formula	space group	method	remark	result
TlTaSe3 (thallium tantalum selenide)	#62	HSE06+D3	-	conventional cell volume 486.2 Å³; number of formula units Z 4; volume per atom 24.31 Å³
Ti6Sn2Sb (titanium tin antimonide)	#189	DFT (r2SCAN)	-	conventional cell volume (Z = 1) 170.8 Å³
Ti3VW2Rh3Ga3	Imm2	HISS	not the ground state	conventional cell volume 350.6 Å³; number of formula units Z 2
ordered GeS0.4Se0.4Te0.2	#12	DFT (r2SCAN)	-	conventional cell volume (20 atoms) 455.0 Å³